With r2SCAN meta-GGA, we obtain for the 193Ir Mössbauer effect in trigonal AgIr2O6 (space group P-31m) an Ir isomer shift δ (vs. Ir metal) of 0.06 mm/s.
With r2SCAN meta-GGA, we obtain for the 193Ir Mössbauer effect in tetragonal TiIrPt2 (space group P4/mmm) an Ir isomer shift δ (vs. Ir metal) of 0.08 mm/s.
With r2SCAN meta-GGA, we obtain for the 193Ir Mössbauer spectrum of MgIrZnSi (space group P-3m1) an Ir isomer shift δ (vs. Ir metal) of 0.70 mm/s.
With r2SCAN meta-GGA, we obtain for the 193Ir Mössbauer effect in hexagonal CoIr3 (space group P63/mmc) an Ir isomer shift δ (vs. Ir metal) of 0.22 mm/s.
With r2SCAN meta-GGA, we obtain for the 193Ir Mössbauer spectrum of Ni2RhIr2 (space group P-3m1) an Ir isomer shift δ (vs. Ir metal) of 0.62 mm/s.
With r2SCAN meta-GGA, we obtain for the 193Ir Mössbauer effect in hexagonal La2IrGe3 (space group P6/mmm) an Ir isomer shift δ (vs. Ir metal) of 0.34 mm/s.
With r2SCAN meta-GGA, we obtain for the 193Ir Mössbauer effect in hexagonal CaIr3Ga2 (space group P6/mmm) an Ir isomer shift δ (vs. Ir metal) of -0.14 mm/s.
Calculations on the 193Ir Mössbauer effect in tetragonal SrTiIr2Al (space group I-4m2) with r2SCAN meta-GGA yield an Ir isomer shift δ (vs. Ir metal) of 2.22 mm/s.